formula & symmetry & functional & result \\
\hline
CaNi & R-3m & r2SCAN meta-GGA & unit-cell volume (hexagonal axes, Z = 9) 343.4 Å³ \\
Co4Ga3Ge & R3 & r2SCAN meta-GGA & cell volume V (hexagonal axes, Z = 3) 292.3 Å³ \\
KSrFeO3 & Cmce & PBE+U & unit cell volume 811.7 Å³; number of atoms in the cell 48 \\
β-quartz silicon dioxide & - & MACE-MPA-0+D3(BJ) (machine-learned potential) & cell volume 124.3 Å³; number of formula units Z 3 \\
monoclinic copper germanium sulphide & - & r2SCAN meta-GGA & unit cell volume 438.7 Å³; number of atoms in the cell 24 \\
Bi₄Ti₄Hf & I4/m, #87 & r2SCAN meta-GGA & unit cell volume 438.3 Å³; number of atoms in the cell 18 \\
Mg₅Cd₂S₄Se₃ & R3m, #160 & r2SCAN meta-GGA & volume of the unit cell (hexagonal axes, 42 atoms) 1044 Å³ \\
Ga₆Zn₁₂Au & R-3, #148 & r2SCAN meta-GGA & volume of the unit cell (hexagonal axes) 969.6 Å³; number of atoms in the cell 57 \\
Al₃Na₅F₁₄ & P4/mnc, #128 & RPBE & conventional cell volume (44 atoms) 574.6 Å³ \\
Sr2Zn3In & Cm & r2SCAN meta-GGA & volume of the conventional unit cell 303.1 Å³; number of atoms in the cell 12 \\
BiAg₂IO₆ & R3, #146 & r2SCAN+rVV10 & conventional cell volume (hexagonal axes, Z = 3) 410.4 Å³; volume per atom 13.68 Å³ \\
Ni₄Ru & Immm, #71 & GGA-PBEsol & unit cell volume 109.8 Å³; number of atoms in the cell 10 \\
RhIr3 & Cmmm & GGA-PBEsol & volume of the conventional unit cell 111.2 Å³; number of atoms in the cell 8 \\
CrP2O7 & P21 & r2SCAN meta-GGA & volume of the unit cell (Z = 2) 246.8 Å³; volume per atom 12.34 Å³ \\
iridium(IV) sulfide (IrS₂) & P4₂/mnm, #136 & PET-MAD-S 1.6 (machine-learned potential) & cell volume V (Z = 2) 105.7 Å³ \\
Ti₄ZrN₅ & C2/m, #12 & GFN1-xTB (tight binding) & unit cell volume 186.6 Å³; number of formula units Z 2 \\